When CeIr2Si2 in P4/nmm is calculated with r2SCAN meta-GGA, the elastic constant (C11) is 276 GPa, the elastic constant (C12) is 116 GPa, the elastic constant (C13) is 130 GPa, the elastic constant (C33) is 292 GPa, the elastic constant (C44) is 85.6 GPa and the elastic constant (C66) is 76.6 GPa.